First-principles data

At the r²SCAN level, CaB2S3O13 [P21/m, monoclinic] shows an average Bader volume of Ca of 12.4 Å^3, an average Bader volume of B of 1.2 Å^3, an average Bader volume of S of 3.4 Å^3 and an average Bader volume of O of 14.6 Å^3.
According to r²SCAN, BaTiGe2O7 [C2] has an average Bader volume of Ba of 22.1 Å^3, an average Bader volume of Ti of 7.3 Å^3, an average Bader volume of Ge of 8.0 Å^3 and an average Bader volume of O of 14.5 Å^3.
At the r²SCAN level, Ca2La3Ni2 [C2/m, monoclinic] shows an average Bader volume of Ca of 19.4 Å^3, an average Bader volume of La of 35.4 Å^3 and an average Bader volume of Ni of 32.2 Å^3.
According to r²SCAN+U, MnO2 [Fd-3m] has an average Bader volume of Mn of 6.8 Å^3 and an average Bader volume of O of 13.0 Å^3.
According to r²SCAN, Y2Pd4InSn3 [P-4m2] has an average Bader volume of Y of 17.7 Å^3, an average Bader volume of Pd of 22.9 Å^3, an average Bader volume of In of 20.4 Å^3 and an average Bader volume of Sn of 22.6 Å^3.
According to r²SCAN+rVV10, CaBi2O(BO3)2 [Pnma, orthorhombic] has an average Bader volume of Ca of 11.4 Å^3, an average Bader volume of Bi of 18.4 Å^3, an average Bader volume of B of 1.6 Å^3 and an average Bader volume of O of 14.1 Å^3.
At the r²SCAN level, Pd2Ag [I4/mmm] shows an average Bader volume of Pd of 15.7 Å^3 and an average Bader volume of Ag of 15.4 Å^3.
At the r²SCAN level, Ce6B2C3Br3 [P2/m, monoclinic] shows an average Bader volume of Ce of 22.2 Å^3, an average Bader volume of B of 12.0 Å^3, an average Bader volume of C of 16.9 Å^3 and an average Bader volume of Br of 33.2 Å^3.